Calculated properties

With r2SCAN, we obtain for copper zinc silicon selenide (I-42m) a ΔEf of -0.49 eV per atom. Calculations on Ag2MgP2S6 (C2/c) with r2SCAN yield a static dielectric constant ε0 of 8.6. Calculations on the thorium nickel silicide ThNiSi (I4_1md) with PBEsol + SOC yield a resistivity ρ at 300 K of 93.0 μΩ cm. With PBEsol+D3(BJ), we obtain for Sr2SSe (P4/mmm) a calculated minimum direct band gap of 2.232 eV. With r2SCAN, we obtain for α-manganese monoarsenide (10-12) (P6_3/mmc) (As-terminated, with 2 Mn beneath) a m_loc of the uppermost Mn sites of 3.98 μ_B. With r2SCAN, we obtain for the rubidium calcium lead fluoride Rb3Ca2PbF9 (P-3m1) an occupation n_4p per Rb atom of 6.0, an occupied Rb 4p band centre relative to the VBM of -9.23 eV, an occupation n_6s per Pb atom of 1.9, an occupied Pb 6s band centre relative to the VBM of -4.20 eV, an occupation n_6p per Pb atom of 0.7 and an occupied Pb 6p band centre relative to the VBM of -3.50 eV. Calculations on the yttrium titanium oxide Y2Ti3O9 (Pnma) with r2SCAN yield an elastic stiffness C44 of 99.3 GPa, an elastic stiffness C55 of 92.3 GPa and an elastic stiffness C66 of 126 GPa. With r2SCAN+rVV10, we obtain for C20H32Cl2MnN4O12 (P-1) an E above hull of 245 meV per atom, an atomisation energy per atom of 4.51 eV per atom and a density of 1.64 g/cm³.